Computed values

formula	space group	functional	magnon speed by linear response [km/s]
MgNi4O5	#166	r2SCAN linear response	38.8